r2SCAN+U predicts that trigonal CoPtIrO6 in P-31c (at 300 K) has a median heat-carrier MFP of 31 nm, a median vg of heat-carrying phonons of 2.5 km/s and a median relaxation time τ of the heat carriers of 12 ps. r2SCAN with HSE06 band edges predicts that a F substitutional on Ge (F(Ge)) in zinc blende GeSi in F-43m has a number of unpaired electrons per defect of charge +1 of 0.00, a number of unpaired electrons per defect of charge 0 of 1 and a number of unpaired electrons per defect of charge -1 of 0.00. r2SCAN+rVV10 predicts that the (30-31) surface of hexagonal Co3InSn2 in P6/mmm has a WF of 4.53 eV. r2SCAN+U+rVV10 predicts that monoclinic Cs3CrBr6 in P21/c has an E_hull of 56 meV/atom and a volumetric mass density of 4.02 g/cm³. DFT (r2SCAN) gives tetragonal Fe5SiB2 in I4/mcm an occupation n_3d per Fe atom of 6.8, an occupied Fe 3d band centre relative to EF of -3.09 eV, an occupation n_3p per Si atom of 3.2, an occupied Si 3p band centre relative to EF of -4.75 eV, an occupation n_2p per B atom of 2.8 and an occupied B 2p band centre relative to EF of -5.03 eV. DFT (r2SCAN) gives tetragonal YbPt2Si2 in I4/mmm a partial DOS of Yb 5d states at EF per eV and Yb atom of 0.59, a partial DOS of Yb 4f states at EF per eV and Yb atom of 1.15, a partial DOS of Pt 5d states at EF per eV and Pt atom of 0.52 and a partial DOS of Si 3p states at EF per eV and Si atom of 0.42. DFT (r2SCAN) predicts that tetragonal YRhAg2 in I4/mmm has an electric field gradient Vzz at Y of 0.34 ×10²¹ V/m², a ηQ(Y) of 0.00, an electric field gradient Vzz at Rh of -15.8 ×10²¹ V/m², a ηQ(Rh) of 0.00, an electric field gradient Vzz at Ag of 1.59 ×10²¹ V/m² and a ηQ(Ag) of 0.00. DFT (r2SCAN) gives rhombohedral Mg2CdZnO4 in R3m a lowest zone-centre optic mode frequency (negative when imaginary) of 99.23 cm⁻¹, a mean κ_lat (T = 300 K) of 6.134 W/mK, a basal-plane (⊥ c) lattice thermal conductivity at T = 300 K of 7.338 W/mK and a κl,avg (300 K, no isotope scattering) of 6.252 W/mK.